zinc-blende CdTe (F-43m)
functional: PBEsol
conventional cell volume: 274.8 Å³
number of atoms in the cell: 8
volume per atom: 34.35 Å³

CeNiB4 (I4/mmm)
functional: r²SCAN
conventional cell volume: 494.9 Å³
number of atoms in the cell: 48
volume per atom: 10.31 Å³

BaCs2F7Na2 (C2/m)
functional: r²SCAN
conventional cell volume: 436.6 Å³
number of atoms in the cell: 24

Ni2O7Sr4 (C2/m)
functional: r²SCAN+U
conventional cell volume: 357.8 Å³
number of formula units Z: 2

Mg4SSe2Te (P-4m2)
functional: PBEsol
conventional cell volume: 214.4 Å³
number of atoms in the cell: 8

F3La (P-3m1)
functional: r²SCAN
conventional cell volume: 71.40 Å³
number of atoms in the cell: 4

Ca3I8Sn (P3m1)
functional: rev-vdW-DF2
conventional cell volume: 483.1 Å³
number of atoms in the cell: 12
volume per atom: 40.26 Å³

spinel Mn2O4Zn
functional: PBE+D3
conventional cell volume: 304.4 Å³
number of formula units Z: 4
volume per atom: 10.87 Å³

AuSbSe2 (R3m)
functional: PBEsol
conventional cell volume (hexagonal axes, 12 atoms): 269.4 Å³

AsKLiNa (R3m)
functional: LDA
conventional cell volume (hexagonal axes, Z = 3): 311.6 Å³
volume per atom: 25.97 Å³

Mo4SSe3Te4 (P3m1)
functional: PBE+D3(BJ)
conventional cell volume: 257.0 Å³
number of formula units Z: 1

AgInP2SeS5 (P1)
functional: r²SCAN+D3(BJ)
conventional cell volume (Z = 1): 219.8 Å³

Ca2O4Pb (Pbam)
functional: MACE-MPA-0 (machine-learned potential)
conventional cell volume: 200.3 Å³
number of formula units Z: 2

CsKNa2Te2 (P4mm)
functional: HSE06
conventional cell volume (6 atoms): 229.7 Å³

Li3Mg2O6W (C2/m)
functional: r²SCAN+U
conventional cell volume: 223.9 Å³
number of formula units Z: 2

AgLiS2Zn (P3m1)
functional: r²SCAN
conventional cell volume (Z = 1): 87.75 Å³

Co4Fe2Ge3Si (Pmm2)
functional: PBEsol
conventional cell volume (10 atoms): 120.9 Å³

Hg4S2SeTe (I-42m)
functional: r²SCAN+rVV10
conventional cell volume (16 atoms): 457.4 Å³

La4InSbS9 (P41212)
functional: revPBE
conventional cell volume (Z = 8): 3167 Å³

IrSe2 (Pnma)
functional: PBEsol
conventional cell volume (Z = 8): 466.1 Å³

P4Tb3Zr (Cmmm)
functional: PBEsol
conventional cell volume: 327.5 Å³
number of atoms in the cell: 16

Al5Co2Ir3 (C2/m)
functional: r²SCAN
conventional cell volume (20 atoms): 253.5 Å³

ScHf4N5 (I4/m)
functional: r²SCAN
conventional cell volume: 230.2 Å³
number of atoms in the cell: 20

LuZr4 (I4/m)
functional: TM
conventional cell volume (10 atoms): 236.1 Å³